Simulation summary

We ran r2SCAN on RhIr(BO3)2 in R-3 and found that its in-plane (ab) hole effective mass is 3.5 m₀ and its mh* (∥ c) is 4.3 m₀.